{"compound": "TaNiTe2", "space_group": "Pmna", "method": "r²SCAN+rVV10", "density [g/cm³]": 9.07}
{"compound": "C20H18S2", "space_group": "Cmc21, No. 36", "method": "r²SCAN+rVV10", "principal component of the electric field gradient at the sulfur site [×10²¹ V/m²]": -23.5, "EFG asymmetry parameter η at the S site": 0.77, "absolute value of eQV_zz/h at the sulfur nucleus [MHz]": 39.4, "max. NQR freq. (S) [MHz]": 21.5}
{"compound": "C2 N3 Sc8", "space_group": "C2/m, No. 12", "method": "r²SCAN", "ρλ figure of merit along the worst transport axis [×10⁻¹⁶ Ω m²]": 59.7}
{"compound": "GaTa3N6", "space_group": "Cmc21", "method": "r²SCANh", "ε(0)": 33.3}
{"compound": "TaRu6Ga5", "space_group": "Cmmm", "method": "r²SCAN", "C44 [GPa]": 125, "C55 [GPa]": 114, "C66 [GPa]": 95.3}
{"compound": "Ba4Sm2Cu2O9", "space_group": "P-4n2", "method": "r²SCAN", "electron effective mass along c [mₑ]": 1.1}
{"compound": "witherite (BaCO3)", "space_group": "Pnma", "system": "K on Ba's site", "method": "DD-RSH-CAM", "remark": "further charges may be stable", "E(0/−1) - E_VBM [eV]": 2.12, "E_CBM - E(0/−1) [eV]": 6.98}
{"compound": "AgZn3Ga", "space_group": "Cmcm", "method": "r²SCAN", "C11 [GPa]": 156, "C12 [GPa]": 70.9, "C13 [GPa]": 61.3, "C22 [GPa]": 159, "C23 [GPa]": 57.3, "C33 [GPa]": 98.8}